Ni3Si in P63/mmc, no. 194 by HSE06 => computed bandgap 0.00 eV; vs expt.: Ni3Si (Pm-3m): band gap = 0 eV (metallic, no gap)
TbAgTe2 in P-421m, (001) surface, 9.4 Å film by PBEsol (remark: not the ground state) => valence band maximum below the vacuum level 4.96 eV
Rh5Fe2Mo in I4/mmm, no. 139 by r²SCAN => average QTAIM charge of Mo 1.04 e, average QTAIM charge of Fe 0.60 e, average QTAIM charge of Rh -0.45 e
Mg2TeF2 in I4/mmm, no. 139 by WC => electronic density of states near the Fermi level (within about 0.2 eV) 0.124 states/eV per atom